First-principles data

At the SevenNet-l3i5 (machine-learned potential) level, CdSn5TeS5 [Cm] shows a cell volume (24 atoms) of 630.3 Å³.